First-principles data

formula  symmetry  method  result
Ag2LiSbSe4  I-42m  r²SCAN  minimum optical phonon frequency ω_min at the Γ point (imaginary modes negative) 27.23 cm-1
UPdSb2  P4/nmm  r²SCAN  maximum ρλ over the transport axes 45.1 ×10⁻¹⁶ Ω m²